{"compound": "RbTmSe2", "space_group": "R-3m", "method": "PBEsol+SOC", "remark": "another spin order may be lower", "total spin moment [μB/formula unit]": 1.67}
{"compound": "Ce2Si3B", "space_group": "P6/mmm", "method": "DFT (PBE)", "net magnetic moment [μB/formula unit]": 0.00}
{"compound": "ScCrTeO6", "space_group": "P-31c", "method": "HSE06 hybrid DFT", "net magnetic moment [μB/formula unit]": 0.00}
{"compound": "CaLa2Bi2", "space_group": "P4/mbm", "method": "r2SCAN meta-GGA", "magnetic moment [μB/formula unit]": 0.00}
{"compound": "Na3CrO8", "space_group": "I-42m", "method": "HSE06 hybrid DFT", "remark": "another spin order may be lower", "magnetic moment [μB/formula unit]": 1.00}
{"compound": "Hf27N26", "space_group": "Fm-3m", "method": "r2SCAN meta-GGA", "total spin moment [μB per formula unit]": 0.00}
{"compound": "Sr3MnN3", "space_group": "P6_3/m", "method": "MS-PBEl", "remark": "another spin order may be lower", "magnetic moment per formula unit [μB]": 1.19}
{"compound": "Cs3AuO", "space_group": "P6_3/mmc", "method": "r2SCAN meta-GGA", "net moment [μB/formula unit]": 0.00}
{"compound": "YbAuPb", "space_group": "F-43m", "method": "DFT (PBE)", "magnetic moment [μB/formula unit]": 0.00}
{"compound": "LiPt2Hg", "space_group": "P4/mmm", "method": "DFT (PBEsol)", "total spin moment [μB per formula unit]": 0.00}
{"compound": "NbMoO4", "space_group": "Cmmm", "method": "HSE06 hybrid DFT", "net moment [μB/formula unit]": 0.00}
{"compound": "Mn2AlSi", "space_group": "Immm", "method": "DFT (PBEsol)", "remark": "another spin order may be lower", "net magnetisation [μB per formula unit]": 3.91}
{"compound": "ZrVCu2Pb4", "space_group": "P4mm", "method": "SOGGA", "remark": "another spin order may be lower", "total spin moment [μB/formula unit]": 2.32}
{"compound": "orthorhombic perovskite ScAlO3", "method": "HSE06 hybrid DFT", "net moment per formula unit [μB]": 0.00}
{"compound": "PdAuIn2", "space_group": "Fm-3m", "method": "r2SCAN meta-GGA", "net magnetic moment [μB per formula unit]": 0.00}
{"compound": "Bi2O2Se", "space_group": "C2/m", "method": "r2SCAN+rVV10", "magnetic moment [μB/formula unit]": 0.00}
{"compound": "Sn5Te6", "space_group": "R-3m", "method": "HSE06 hybrid DFT", "total spin moment [μB/formula unit]": 0.00}
{"compound": "VTc4Si3", "space_group": "I4/mcm", "method": "r2SCAN meta-GGA", "total spin moment [μB per formula unit]": 0.00}
{"compound": "WVS4", "space_group": "P-6m2", "method": "optB86b-vdW", "remark": "another spin order may be lower", "net moment [μB/formula unit]": 0.70}
{"compound": "NaCrTe2", "space_group": "R-3m", "method": "DFT (PBE)", "remark": "other calculations of this phase find no net moment", "total magnetic moment per formula unit [μB]": 3.0}
{"compound": "Li2FeO2", "space_group": "Immm", "method": "r2SCAN+U", "magnetic moment [μB/formula unit]": 0.00}
{"compound": "MnHfSe3", "space_group": "Ama2", "method": "r2SCAN+rVV10", "total magnetic moment per formula unit [μB]": 0.00}
{"compound": "Co2CrS4", "space_group": "P-42m", "method": "rVV10", "remark": "another spin order may be lower", "magnetic moment per formula unit [μB]": 1.84}
{"compound": "AgCoF5", "space_group": "C2/c", "method": "r2SCAN+U", "magnetic moment [μB/formula unit]": 0.00}
{"compound": "Ti2TaV3C4", "space_group": "P-3m1", "method": "PBEsol+SOC", "remark": "another spin order may be lower", "magnetic moment [μB per formula unit]": 1.85}
{"compound": "CdFeRh4Al2", "space_group": "P4/mmm", "method": "N12", "remark": "another spin order may be lower", "magnetic moment [μB/formula unit]": 4.34}
{"compound": "SmFe2H6", "space_group": "P6/mmm", "method": "r2SCAN meta-GGA", "remark": "4f moments left out", "total spin moment [μB/formula unit]": 0.00}
{"compound": "EuIrP", "space_group": "P213", "method": "PBE+U", "net moment [μB/formula unit]": 6.98}
{"compound": "Sr9Fe5WO21", "space_group": "Cm", "method": "r2SCAN+U", "remark": "the magnetic order is undecided", "total magnetic moment [μB per formula unit]": 12.00}
{"compound": "PtIrAgCu", "space_group": "P3m1", "method": "DFT-LDA", "remark": "doubtful", "magnetic moment per formula unit [μB]": 0.00}
{"compound": "PbSc2Se4", "space_group": "Pnma", "method": "r2SCAN+rVV10", "magnetic moment [μB/formula unit]": 0.00}
{"compound": "Cr2(SO4)3", "space_group": "R-3", "method": "optB86b-vdW", "remark": "in its own antiferromagnetic order", "magnetic moment [μB/formula unit]": 0.00}